Computed values

Calculations on the (010) face of orthorhombic Sr4CoHfO8 [Cmmm] (terminated by O over O and 2 Sr) with r2SCAN+U yield a moment within spheres of topmost atoms (Co) of 0.91 μB.
With r2SCAN+rVV10, we obtain for HfO2(001) (P4_2/nmc) grown on AlN(10-10) (P6_3mc), fit 4 a work of separation of 2.32 J/m², a shortest distance across of 1.78 Å and an interface dipole of 0.664 eV.